Computed values

NpIr2P2 (P4/nmm) was studied in DFT-r2SCAN, where its mean atoms-in-molecules (AIM) charge on Np equals 1.62 e, its mean atoms-in-molecules (AIM) charge on Ir equals -0.61 e and its mean atoms-in-molecules (AIM) charge on P equals -0.20 e.
inverse spinel Mg2TiO4 (Imma) (biaxially strained by -1.5% in the (001) plane) was studied in DFT-PBEsol, where its maximum first-shell bond length around titanium equals 1.985 Å and its strain perpendicular to the (001) plane equals 1.701 %.
PbSi6C3Ge4 (Imm2) was studied in GFN1-xTB (tight binding), where its calculated band gap equals 0.00 eV.
ordered Na1.5Li0.5ZrSe3 (C2/m) was studied in DFT-r2SCAN, where its shortest Zr–Se distance equals 2.70 Å, its shortest Li–Se distance equals 2.82 Å and its shortest Na–Se distance equals 2.91 Å.
Within PET-OMat-S (machine-learned potential), Pt2Pd2Cd (Immm) is found to have a V/N of 16.2 A^3/atom.
Within r2SCAN+D3(BJ), YBiO4 (P2/c) is found to have a directionally averaged hole effective mass (harmonic mean) of 2.406 m_e.
Within r2SCAN+U, TiRu2O6 (Pnnm) is found to have a V/N of 10.6 A^3/atom.
Within r2SCAN+rVV10, Pm-3m TlCl(100) on I-42d CuBSe2(101) is found to have a work of separation (WoS) of 0.526 J/m2, a closest atomic contact across the interface of 2.23 Å and a dipole potential step across the interface of -0.796 eV.